- RbPbGaTe<sub>3</sub> (Cmcm): r²SCAN+rVV10 energy above hull 33 meV/atom, cohesive energy 3.11 eV/atom, density 5.72 g/cm³, formation energy with spin-orbit coupling -0.659 eV/atom
- GaNb<sub>2</sub>F<sub>11</sub> (Ibam): r²SCAN energy above hull 69 meV/atom, cohesive energy 4.89 eV/atom, density 3.30 g/cm³
- UBr2Cl2 (C2/m): r²SCAN+rVV10 energy above hull 6 meV/atom, cohesive energy 4.22 eV/atom, density 4.93 g/cm³, formation energy with spin-orbit coupling -1.902 eV/atom [experiment: UBr2Cl2 (phase not stated): formation enthalpy -907.9 kJ/mol (single crystal, 298.15 K, solution calorimetry)]
- Cs6TeBr4 (Cmcm): r²SCAN+rVV10 energy above hull 61 meV/atom, cohesive energy 2.97 eV/atom, density 3.78 g/cm³, formation energy with spin-orbit coupling -1.777 eV/atom
- BaZn<sub>3</sub>(CO<sub>3</sub>)<sub>4</sub> (R32): r²SCAN energy above hull 55 meV/atom, cohesive energy 5.29 eV/atom, density 4.34 g/cm³
- K<sub>2</sub>B<sub>2</sub>Se<sub>3</sub>O<sub>10</sub> (Pnma): r²SCAN energy above hull 0.0 meV/atom, cohesive energy 4.58 eV/atom, density 3.10 g/cm³
- inverse spinel magnesium ferrite (Imma): r²SCAN+U energy above hull 0.0 meV/atom, density 4.52 g/cm³ [experiment: MgFe2O4 (spinel, Fd-3m): density 4.52 g/cm³ (X-ray density)]
- germanium dibromide (GeBr<sub>2</sub>) (P2<sub>1</sub>/c): r²SCAN+rVV10 energy above hull 0.0 meV/atom, cohesive energy 2.90 eV/atom, density 4.32 g/cm³
- In<sub>2</sub>GeS<sub>4</sub> (C2/m): r²SCAN energy above hull 80 meV/atom, cohesive energy 3.48 eV/atom, density 4.57 g/cm³
- BaSrCoWO<sub>6</sub> (R3m): r²SCAN+U energy above hull 12 meV/atom, density 7.21 g/cm³
- Ca<sub>2</sub>SeCl<sub>2</sub> (R-3m): r²SCAN+rVV10 energy above hull 24 meV/atom, cohesive energy 4.55 eV/atom, density 2.84 g/cm³
- Th<sub>2</sub>TaVN<sub>6</sub> (P2<sub>1</sub>/c): r²SCAN energy above hull 47 meV/atom, cohesive energy 6.88 eV/atom, density 10.49 g/cm³, formation energy with spin-orbit coupling -1.554 eV/atom
- BaCo<sub>3</sub>O<sub>6</sub> (C2/m): r²SCAN+U energy above hull 0.0 meV/atom, density 5.35 g/cm³
- La<sub>2</sub>NiCoO<sub>6</sub> (P2<sub>1</sub>/c): r²SCAN+U energy above hull 0.0 meV/atom, density 7.11 g/cm³
- SrMg<sub>2</sub>MoN<sub>4</sub> (Pmn2<sub>1</sub>): r²SCAN energy above hull 25 meV/atom, cohesive energy 4.77 eV/atom, density 4.09 g/cm³
- K<sub>6</sub>(SeO<sub>5</sub>)(SeO<sub>4</sub>) (P4<sub>1</sub>2<sub>1</sub>2): r²SCAN energy above hull 0.0 meV/atom, cohesive energy 3.61 eV/atom, density 3.11 g/cm³
- MgMo2O7 (P21/c): r²SCAN energy above hull 6 meV/atom, cohesive energy 5.60 eV/atom, density 3.44 g/cm³
- caesium zirconate (Cs<sub>2</sub>ZrO<sub>3</sub>) (Cmcm): r²SCAN energy above hull 0.0 meV/atom, cohesive energy 5.26 eV/atom, density 5.15 g/cm³ [experiment: density 5.2 g/cm³ (orthorhombic, theoretical (X-ray) density)]
- KZnUN<sub>3</sub> (P2<sub>1</sub>/m): r²SCAN energy above hull 48 meV/atom, cohesive energy 4.52 eV/atom, density 6.21 g/cm³, formation energy with spin-orbit coupling -0.857 eV/atom
- RbKCu<sub>2</sub>F<sub>8</sub> (I-4): r²SCAN energy above hull 64 meV/atom, cohesive energy 3.51 eV/atom, density 3.76 g/cm³
- MnV4O12 (P1): r²SCAN+U energy above hull 70 meV/atom, density 4.05 g/cm³
- ThSF<sub>2</sub> (Pmmn): r²SCAN energy above hull 0.0 meV/atom, cohesive energy 6.33 eV/atom, density 7.71 g/cm³, formation energy with spin-orbit coupling -3.664 eV/atom
- Nb4VO12 (P1): r²SCAN+U energy above hull 49 meV/atom, density 4.75 g/cm³
- LiPaNS (R-3m): r²SCAN energy above hull 28 meV/atom, cohesive energy 5.77 eV/atom, density 7.09 g/cm³, formation energy with spin-orbit coupling -1.860 eV/atom
- CsNdGeI<sub>6</sub> (P312): r²SCAN+rVV10 (remark: 4f levels left out) energy above hull 63 meV/atom, density 4.24 g/cm³, formation energy with spin-orbit coupling -1.176 eV/atom
- Ba<sub>2</sub>PbNpO<sub>6</sub> (C2/m): r²SCAN+U energy above hull 25 meV/atom, density 7.77 g/cm³
- AgCu4F7 (Imm2): r²SCAN+U energy above hull 136 meV/atom, density 5.53 g/cm³
- Na2B2S5 (Pnma): r²SCAN energy above hull 0.0 meV/atom, cohesive energy 4.08 eV/atom, density 1.95 g/cm³
- RbOsHBr<sub>6</sub> (P1): r²SCAN+rVV10 energy above hull 55 meV/atom, cohesive energy 2.90 eV/atom, density 4.61 g/cm³, formation energy with spin-orbit coupling -0.612 eV/atom
- CsGdMnSe<sub>3</sub> (Cmcm): r²SCAN+rVV10 energy above hull 0.0 meV/atom, cohesive energy 4.45 eV/atom, density 5.26 g/cm³
- Np2SnCl8 (C2/m): r²SCAN+rVV10 energy above hull 67 meV/atom, cohesive energy 4.27 eV/atom, density 4.97 g/cm³, formation energy with spin-orbit coupling -2.056 eV/atom
- Mg2PaN3 (Immm): r²SCAN energy above hull 0.0 meV/atom, cohesive energy 5.45 eV/atom, density 7.13 g/cm³, formation energy with spin-orbit coupling -1.442 eV/atom